bilayer with MgI₂ on top of Bi₂Te₂S by r2SCAN+rVV10 with HSE06 band edges (remark: this method failed a lab check: barrier for holes) => valence-band edge of Bi₂Te₂S above that of MgI₂ 1.13 eV
bilayer with MoTe₂ on top of InSe by r2SCAN+rVV10 with HSE06 band edges (remark: this method failed a lab check: barrier for holes) => valence-band edge of InSe above that of MoTe₂ -1.31 eV
bilayer with WTeS on top of arsenene by r2SCAN+rVV10 with HSE06 band edges (remark: this method failed a lab check: barrier for holes) => valence-band edge of arsenene above that of WTeS 0.275 eV
bilayer with BiI₃ on top of BiClTe by r2SCAN+rVV10 with HSE06 band edges (remark: this method failed a lab check: barrier for holes) => valence-band edge of BiClTe above that of BiI₃ 0.843 eV
bilayer with HfNCl on top of Mo₀.₅W₀.₅Te₂ by r2SCAN+rVV10 with HSE06 band edges (remark: this method failed a lab check: barrier for holes) => valence-band edge of Mo₀.₅W₀.₅Te₂ above that of HfNCl 2.626 eV
PtTeSe on Mo0.75W0.25S2 by r2SCAN+rVV10 with HSE06 band edges (remark: this method failed a lab check: barrier for holes) => valence-band edge of Mo₀.₇₅W₀.₂₅S₂ above that of PtTeSe -0.511 eV
bilayer with Mo₀.₇₅W₀.₂₅Te₂ on top of GaS by r2SCAN+rVV10 with HSE06 band edges (remark: this method failed a lab check: barrier for holes) => valence-band edge of GaS above that of Mo₀.₇₅W₀.₂₅Te₂ -1.845 eV
HgI2 on In2Se3-oct by r2SCAN+rVV10 with HSE06 band edges (remark: this method failed a lab check: barrier for holes) => valence-band edge of In₂Se₃-oct above that of HgI₂ -0.405 eV